Computed values

r2SCAN run on Zn6Mg2Ba (space group Immm, orthorhombic) finished: unscreened free-electron (Drude) plasma energy = 5.03 eV, minimum principal-axis bare plasma energy ħω_p,min = 4.28 eV, position of the lowest plasmon resonance = 10.59 eV, −Re(ε)/Im(ε) at a wavelength of 633 nm = 0.53, fraction of incident sunlight absorbed by an opaque specimen = 30 %, light transmittance τv of a 10 nm layer = 23 %
r2SCAN run on Cu6GaSi (space group Pmm2) finished: number of 3p electrons per silicon atom in filled states = 3.4, centroid of the occupied Si 3p PDOS (EF = 0) = -4.47 eV
r2SCAN+rVV10 run on K2BeSnCl6 (space group R3) finished: calculated electronic band gap = 4.4 eV
r2SCAN run on (010) RuYSr2O6 surface (space group P2_1/c, monoclinic), terminated by O over O and Sr finished: position of filled surface states above the valence band edge = 0.24 eV, azimuthally averaged tensile surface stress = 0.4 N/m
r2SCAN run on AgZrTiS4 (space group Imm2) finished: C11 = 108 GPa, C12 = 54.1 GPa, C13 = 61.6 GPa, C22 = 137 GPa, C23 = 71.9 GPa, C33 = 95.2 GPa
r2SCAN run on Np3LiCs2O12 (space group R-3m, rhombohedral) finished: average Bader charge of Cs = 0.92 e, average Bader charge of Li = 0.92 e, average Bader charge of Np = 2.97 e, average Bader charge of O = -0.97 e
r2SCAN+rVV10 run on C10H4AgN2S8 (space group Pnnm, orthorhombic) finished: C_abs/V of a small sphere in water (400–700 nm) = 2.6 μm²/μm³, C_abs/V of a small sphere in water (700–1350 nm) = 5.3 μm²/μm³
SOGGA run on Ni7CoB4 (space group Amm2, orthorhombic) finished: calculated electronic band gap = 0.0 eV
WC run on HgNa2SiS4 (space group I-42m, tetragonal), with the lattice vectors of Ag2HgSiS4 finished: calculated electronic band gap = 1.4 eV
r2SCAN with HSE06's shift run on silicon calcium oxide glass (Ca/(Si+Ca) = 0.37) (remark: a learned potential made the glass) finished: calculated band gap energy by the Tauc method = 6.543 eV, index of refraction at 633 nm = 1.599
r2SCAN run on AlIrMnCr (space group F-43m, cubic) finished: formation energy = -0.6 eV atom⁻¹
r2SCAN run on Mn5Nb4Ti (space group P4/mmm, tetragonal) finished: C_abs/V of a small sphere in water (400–700 nm) = 6.9 μm²/μm³, C_abs/V of a small sphere in water (700–1350 nm) = 2.5 μm²/μm³
PET-OMat-S (machine-learned potential) run on Mg2SnRb2Te4 (space group C2/m, monoclinic) finished: volume per atom = 37 Å^3/atom
r2SCAN run on Mn2SrAs2 (space group I4/mmm, tetragonal) finished: calculated electronic band gap = 0.5 eV
vdW-DF3-opt1 run on La2BaO2 (space group I4/mmm, tetragonal) finished: average DOS within approximately ±0.2 eV of the Fermi level = 1.016 states/eV per atom
PBEsol run on InAgMgSi (space group Cm, monoclinic) finished: softest optical mode frequency at q = 0 (negative if unstable) = 81.23 1/cm
PET-OMat-S+D3(BJ) (machine-learned potential) run on TiP2O6F2 (space group P-3, trigonal), substitutional Sb impurity at the P site, 1 in every 6 substituted finished: energy of substitution = 4.5 eV
r2SCAN+rVV10 and r2SCAN run on In3ZnAsSe4 (space group P1, triclinic) (remark: signs depend on the cell's orientation) finished: piezoelectric charge coefficient d31 = 1.3 pC/N, piezoelectric charge coefficient d32 = 0.0 pC/N, piezoelectric charge coefficient d33 = -0.4 pC/N, piezoelectric charge coefficient d34 = 1.6 pC/N, piezoelectric charge coefficient d35 = -3.5 pC/N, piezoelectric charge coefficient d36 = 4.0 pC/N
r2SCAN with HSE06 band edges run on In6PtGe2O9 (space group Fm-3m, cubic), Pt antisite on the Ge site, at the defect's most favorable μ limit finished: E_form (EF at midgap) = 6.41 eV
r2SCAN run on Zn2Ag6Ba (space group P4/mmm, tetragonal) finished: number of 5p electrons per barium atom in filled states = 6.0, centroid of the occupied Ba 5p PDOS (EF = 0) = -13.71 eV, number of 4d electrons per silver atom in filled states = 9.9, centroid of the occupied Ag 4d PDOS (EF = 0) = -4.83 eV, number of 3d electrons per zinc atom in filled states = 10, centroid of the occupied Zn 3d PDOS (EF = 0) = -7.41 eV
PET-OMAD-S (machine-learned potential) run on PdZrSi (space group F-43m, cubic) finished: speed of sound (longitudinal, polycrystalline) = 5.540 km/s, transverse acoustic velocity vT in polycrystalline form = 2.792 km/s, Debye temperature from elastic constants = 353.8 K
PET-OMat-S (machine-learned potential) run on PdPtSr4 (space group C2/m, monoclinic) finished: softest optical mode frequency at q = 0 (negative if unstable) = 35.06 1/cm
r2SCAN+U run on Ca2Ni9O13 (space group C2/m) finished: logarithmic derivative of the magnetic moment with respect to volume = 0.39
r2SCAN run on GaZnAgS3 (space group Cm, monoclinic), evaluated at temperature T = 600 K finished: percentage ratio of third-order to harmonic forces under classical thermal sampling = 29, 4ph percentage of the scattering rate of heat-carrying modes = 40, off-diagonal contribution to lattice thermal conductivity in percent = 12